Formula	Symmetry	Method	Remark	Magnetic moment per formula unit [μB]
FeCo2Ni	I-4m2	LDA	-	6.02
Ta5Co2C5	I4/mmm	r2SCAN	the magnetic order is undecided	3.38